DFT results

| Crystal | Symmetry | Case | Method | Remark | Result |
|---|---|---|---|---|---|
| monoclinic Sr₃Sc₂Bi₄ | C2/m | - | r²SCAN+rVV10 | - | Sc 3d electron count per atom (filled states) 1.7; occupied Sc 3d band center relative to the Fermi level -1.94 eV; Bi 6s electron count per atom (filled states) 1.8; occupied Bi 6s band center relative to the Fermi level -10.83 eV; Bi 6p electron count per atom (filled states) 4.4; occupied Bi 6p band center relative to the Fermi level -2.27 eV |
| monoclinic SrMg₁₁Al | C2/m | - | r2SCAN meta-GGA | - | L* (CIELAB colour) 93; a* value 0.00; CIE 1976 b* coordinate 0.00; C*ab 0.00 |
| BeZnGe2As4 | I-4 | Li on Zn's site | HSE06 hybrid DFT | - | acceptor level (0/-1) above Ev 0.03 eV; acceptor level (0/-1) below Ec 1.28 eV |
| KAg3VTe4 | R3m | - | r²SCAN+rVV10 | - | formation energy per atom -0.36 eV atom⁻¹ |
| Fm-3m Cu(110) on I41/a NbO2(100) | - | - | r²SCAN+rVV10 | - | shortest distance across the interface 1.91 Å; interface dipole barrier 0.585 eV |
| monoclinic Sr₃Ir₂Ge₄ | C2/m | - | r2SCAN meta-GGA | - | L* (CIELAB colour) 70; a* value -2; CIE 1976 b* coordinate -1; C*ab 2 |
| cubic CaPbY₄O₈ | F4̄3m | - | MACE-MPA-0 (machine-learned potential) | without LO-TO splitting | top zone-centre optical mode 506 cm-1 |
| film of MgGeP₂(110) [I4̄2d] on CdSiAs₂(110) [I4̄2d] | - | - | HSE06 hybrid DFT | not checked against measurements | VBO (MgGeP₂ relative to CdSiAs₂) -0.62 eV; CBO (MgGeP₂ relative to CdSiAs₂) 0.00 eV |
| tetragonal La₅As₄N | I4 | - | r²SCAN+rVV10 | - | mean Bader basin volume V_Bader of La 22.9 Å³; mean Bader basin volume V_Bader of As 34.7 Å³; mean Bader basin volume V_Bader of N 21.6 Å³ |
| LiYP4O12 | C2/c | - | r2SCAN meta-GGA | - | frequency of the strongest Raman-active phonon 696 cm-1; percent of the area under the Raman spectrum due to the strongest band 23; Raman scattering efficiency S of the strongest mode 44 ×10⁻⁹ per cm per sr; Raman scattering efficiency integrated over the whole spectrum 190 ×10⁻⁹ per cm per sr; isotropic average of the electronic dielectric tensor 2.60 |
| monoclinic ordered Na₀.₅Li₀.₅Ca₂SbO | P2/m | - | r²SCAN+rVV10 | - | V/N 20.4 Å^3/atom |
| tetragonal KCoOsP₂ | I4̄m2 | - | r2SCAN meta-GGA | - | free-carrier plasma energy without interband screening 2.77 eV; minimum principal-axis bare plasma energy ħω_p,min 1.17 eV; lowest plasmon excitation energy 17.55 eV; percentage of solar radiation absorbed by an opaque slab 60 %; luminous transmittance of a 10 nm thick film 27 %; bandwidth of hyperbolic dispersion 0.00 eV |
| tetragonal CaPd₁₅Bi₄ | P4/mmm | - | r2SCAN meta-GGA | - | Ca 3d projected DOS at the Fermi level (states/eV per Ca atom) 0.062; Pd 4d projected DOS at the Fermi level (states/eV per Pd atom) 0.32; Bi 6s projected DOS at the Fermi level (states/eV per Bi atom) 0.036; Bi 6p projected DOS at the Fermi level (states/eV per Bi atom) 0.63 |
| orthorhombic Cu₂MgSiSe₂S₂ | Fmm2 | lithium incorporated on the magnesium sublattice | r²SCAN with HSE06 band edges | - | acceptor level (0/-1) above Ev 0.14 eV; acceptor level (0/-1) below Ec 2.27 eV |
| monoclinic ordered CuBSe₀.₅S₁.₅ | C2 | sulfur-site vacancy, site 4c at 0.25 0.77 0.31 | r²SCAN with HSE06 band edges | further charges may be stable | unpaired-spin count for q = +2 0.00; unpaired-spin count for q = 0 0.00; unpaired-spin count for q = -1 1; unpaired-spin count for q = -2 0.00 |
| NiV3O8 | P1 | - | r²SCAN+U shifted to the HSE06 gap | - | calculated optical absorption onset relative to Eg 0.29 eV; direct absorption edge (α = 10 μm⁻¹) 2.56 eV; α at 589 nm (direct transitions only) 0.00 per μm; maximum theoretical PV efficiency for a 0.5-micrometer-thick absorber (direct absorption only) 13.2 % |
| cubic Ag₃Sb₄F₂₄ | I4̄3d | - | r2SCAN meta-GGA | - | Ag 4d projected DOS at the Fermi level (states/eV per Ag atom) 3.15; Sb 5s projected DOS at the Fermi level (states/eV per Sb atom) 0.013; Sb 5p projected DOS at the Fermi level (states/eV per Sb atom) 0.013; F 2p projected DOS at the Fermi level (states/eV per F atom) 0.086 |
| NiSO4 | Cmcm | (001) surface, ending in half a plane of Ni over O | r²SCAN+U | - | E_surf 0.88 J m⁻² |
| Cmcm Ca3VN3(100) on Ia-3 Ho2O3(100) | - | - | r²SCAN+rVV10 with HSE06 band edges | 4f levels left out | VBO (Ca₃VN₃ relative to Ho₂O₃) 2.91 eV; CBO (Ca₃VN₃ relative to Ho₂O₃) -0.72 eV |
| half-Heusler CePtBi | - | - | r²SCAN+rVV10 | - | 11 component of the elastic stiffness tensor in Voigt notation 155 GPa; 12 component of the elastic stiffness tensor in Voigt notation 59.2 GPa; 44 component of the elastic stiffness tensor in Voigt notation 33.1 GPa |
| tetragonal FeIr₂Co | P4/mmm | - | r²SCAN+rVV10 | doubtful | B0 175 GPa |
| hexagonal GaS | - | - | optB86b-vdW | - | energy barrier for interlayer sliding 1.28 meV/Å^2; sliding barrier ΔE_slide (larger value if there are two inequivalent gaps) 1.28 meV/Å^2 |
| orthorhombic YbOs₂Al₁₀ | Cmcm | - | r2SCAN meta-GGA | - | plasma energy ħω_p 2.03 eV; root-mean-square Fermi velocity 2.45 ×10⁵ m/s; bulk resistivity × electron mean free path 32.7 ×10⁻¹⁶ Ω m²; minimum plasma energy ħω_p 1.76 eV; ħω_p (max) 2.24 eV; ρλ product along the best axis 27.4 ×10⁻¹⁶ Ω m² |
| NbSBr3 | C2/c | - | r²SCAN+rVV10 shifted to the HSE06 gap | - | refractive index n along [010] at λ = 589 nm 2.41; refractive index for 589 nm light polarised at an angle of 38° to the a-axis 2.59; index of refraction at 589 nm for light polarized 29° from the c-axis 3.01 |